Formula; Space group; Case; Functional; Adsorption energy of H on an anion [eV]
NdCrO3; Pnma; (100) surface; r2SCAN+U; -0.46